Hf2CN (space group #123) by SevenNet-l3i5 (machine-learned potential) -> volume of the conventional unit cell 48.36 Å³, number of atoms in the cell 4
LiPdO2 (space group #2) by r2SCAN -> volume of the conventional unit cell (8 atoms) 83.28 Å³
c-BP by AM05 -> volume of the conventional unit cell 92.32 Å³, number of atoms in the cell 8, volume per atom 11.54 Å³
ordered In0.5Ga0.5As0.5Sb0.5 (space group #160) by PET-OMat-S (machine-learned potential) -> volume of the conventional unit cell (hexagonal axes) 362.1 Å³, number of atoms in the cell 12
Ho2SmFe2Ga7 (space group Amm2) by PBE -> volume of the conventional unit cell 457.0 Å³, number of formula units Z 2
Pd6ZnBi (space group #123) by r2SCAN -> volume of the conventional unit cell (8 atoms) 126.9 Å³
TiTaZn2 (space group #123) by HISS -> volume of the conventional unit cell (Z = 1) 63.00 Å³
WSb2Se5 (space group P3) by r2SCAN+rVV10 -> volume of the conventional unit cell (Z = 8) 1619 Å³
Fe2NiSi (space group F-43m) by PBEsol -> volume of the conventional unit cell (Z = 4) 172.4 Å³
Mn6InGeC2 (space group #123) by MACE-MPA-0 (machine-learned potential) -> volume of the conventional unit cell 120.7 Å³, number of formula units Z 1
NbTaAl (space group #74) by PET-OMat-S (machine-learned potential) -> volume of the conventional unit cell (Z = 4) 213.4 Å³
Au4Al (space group #87) by r2SCAN -> volume of the conventional unit cell (10 atoms) 169.9 Å³